Computed values

HfIr3 (Pm-3m, #221)
functional: LAK
density of states within about 0.2 eV of the Fermi energy: 0.671 states/eV per atom
mean Fermi velocity ⟨v_F⟩: 4.804 10⁵ m/s

LuAu2 (I4/mmm, #139)
functional: PBEsol
density of states within about 0.2 eV of the Fermi energy: 0.316 states/eV per atom
mean Fermi velocity ⟨v_F⟩: 7.288 10⁵ m/s
Hill shear modulus: 49.37 GPa
polycrystalline Young's modulus (Hill): 131.1 GPa
elastic stiffness constant C11: 154.1 GPa
elastic stiffness constant C12: 114.0 GPa